MgAs2O6 (space group P-31m, no. 162), -0.8% [11-20] uniaxial strain; DFT-r2SCAN; lowest q = 0 optical phonon frequency ν_opt (minus sign if imaginary): 196.2 cm⁻¹
LaScNi2P2 (space group P-3m1, no. 164); DFT-r2SCAN; bare conduction-electron plasma energy Ep: 3.20 eV; minimum principal-axis bare plasma energy ħω_p,min: 2.32 eV; energy of the lowest plasmon mode: 15.63 eV; solar absorptance at zero transmittance: 53 %; visible transmittance T_vis at a film thickness of 10 nm: 34 %; width of the hyperbolic frequency range: 0.00 eV
Ag2ZnAlF7 weberite, p-type carriers; HSE06 with spin–orbit coupling (remark: The holes are so heavy that they may hop rather than move in bands, which the calculation assumes); Seebeck coefficient at 900 K and a carrier concentration of 1e+18 cm⁻³: 852 uV/K; Seebeck coefficient at 900 K and a carrier concentration of 1e+19 cm⁻³: 653 uV/K; Seebeck coefficient at 900 K and a carrier concentration of 1e+20 cm⁻³: 455 uV/K; Seebeck coefficient at 900 K and a carrier concentration of 1e+21 cm⁻³: 254 uV/K
film of Ga2AsP(001) (P-4m2) [zincblende (100)] on CaO(100) (Fm-3m); r2SCAN+rVV10; work of separation: 0.895 J/m^2; shortest film–substrate distance: 1.96 Å; interface dipole: 2.68 eV
CaAg2S2 (space group P-3m1, no. 164); DFT-PBEsol (remark: without LO-TO splitting); maximum zone-center phonon frequency (no LO-TO splitting): 259 cm⁻¹
film of TiSi2(010) (Cmcm) on MnS(100) (Fm-3m); r2SCAN+rVV10 (remark: this method failed a lab check: work of separation); work of separation: 2.23 J/m^2
AcCoNi2 (space group R-3m, no. 166), (10-14) face; DFT-PBEsol; E_surf: 1.40 J/m^2
quadruple perovskite SrCu3Ti4O12; DFT-r2SCAN; net magnetization: 0.00 μB per atom
wurtz-stannite AgCd2GaS4, V_{Ga}^{×} center, Ga-rich chemical potentials; DFT-r2SCAN; formation energy without structural relaxation: 5.93 eV; change in total magnetic moment: 1 μB
MgZn4S3Te2 (space group Imm2); DFT-PBEsol (remark: doubtful); direction-averaged optical dielectric constant: 6.850; n_avg (long-wavelength limit, mean over directions): 2.617
CuSi (space group Immm); AM05; calculated band gap Eg: 0.00 eV
Sc4Ir2Cu3 (space group P-3m1); DFT-r2SCAN; bare plasma frequency ωpl: 3.20 eV; root-mean-square Fermi velocity: 3.56 ×10⁵ m/s; figure of merit ρ0λ: 18.4 ×10⁻¹⁶ Ω m²; ωp,min: 3.10 eV; ωp,max: 3.38 eV; best-axis ρλ: 17.4 ×10⁻¹⁶ Ω m²
Fr5AuPoO2 (space group P4/mmm, no. 123); r2SCAN+rVV10; energy above the convex hull: 0.0 meV atom⁻¹; volumetric mass density: 7.05 g/cm3; E_form (SOC): -1.085 eV per atom
SrHfPdAs2 (space group I-4m2, no. 119); r2SCAN+rVV10 (remark: doubtful: the gap is so narrow that the bands may be crossed or inverted); calculated lowest direct bandgap: 0.094 eV
Sb2Te3 on GeH; r2SCAN+rVV10 with HSE06 band edges; conduction band lineup (Sb2Te3 measured from GeH): -1.29 eV
Rb3Te (space group Pnma, no. 62), (121) face; DFT-r2SCAN; E_surf: 0.12 J/m^2
AgGeSbO5 (space group C2/c, no. 15), Al_{Ge} center; r2SCAN with HSE06 band edges (remark: further charges may be stable); transition level ε(-1/0) measured from the VBM: 1.12 eV; transition level ε(-1/0) measured down from the CBM: 0.99 eV
SrCa4O5 (space group C2/m, no. 12), V_{Ca} center, 4i site, fractional coordinates 0.4, 0, 0.6, growth regime where this defect forms most readily; r2SCAN with HSE06 band edges; E_f(q = +2, EF = E_VBM): 3.58 eV; E_f(q = -1, EF = E_VBM): 4.21 eV; E_f(q = -2, EF = E_VBM): 5.67 eV
Li4InGa3Te8 (space group P-4); r2SCAN+rVV10; shear modulus G: 13 GPa; E-modulus: 35 GPa
Y2RuIn8 (space group P4/mmm); DFT-r2SCAN; C_abs/V of a small sphere in water (400–700 nm): 13 μm²/μm³; C_abs/V of a small sphere in water (700–1350 nm): 4.0 μm²/μm³
MnCr2Se4 (space group C2/m); DFT-r2SCAN; Vzz(Mn): -1.42 ×10²¹ V/m²; ηQ(Mn): 0.62; magnitude of e²qQ/h at the Mn site: 11.3 MHz; highest pure quadrupole resonance frequency of manganese: 3.19 MHz; Vzz(Cr): 0.83 ×10²¹ V/m²; ηQ(Cr): 0.38
TeSO4 (space group Cc, no. 9); DFT-r2SCAN; K0: 25 GPa
TlSr2NdCu2O7 (space group Pmm2, no. 25); DFT-r2SCAN; enthalpy of formation: -2.07 eV per atom
Y2Ga3Sn3 (space group Pmmm); DFT-r2SCAN; Ga–Sn nearest-neighbor distance: 3.05 Å; NN Ga–Ga separation: 3.09 Å; NN Sn–Sn separation: 3.10 Å; Y–Ga nearest-neighbor distance: 3.10 Å